Simulation summary

We ran r²SCAN+U on perovskite sodium uranate(V) and found that its mean on site force constant (Na) is 41 N/m, its mean on site force constant (U) is 471 N/m and its mean on site force constant (O) is 136 N/m.
We ran r2SCAN on N on C's site next to a vacancy of C in 3C-SiC (space group F-43m) and found that its transition level above valence band (+3/+2) is 0.77 eV, its transition level above valence band (+2/+1) is 1.03 eV, its transition level above valence band (+1/0) is 1.41 eV and its transition level above valence band (0/-1) is 1.78 eV.